According to r2SCAN+U, Ba2CrO4 (space group Pnma) has a volume of the unit cell of 474.3 Å³ and a number of atoms in the cell of 28.
According to MACE-MPA-0 (machine-learned potential), YNiCo (space group Imma) has a volume of the unit cell of 184.4 Å³ and a number of atoms in the cell of 12.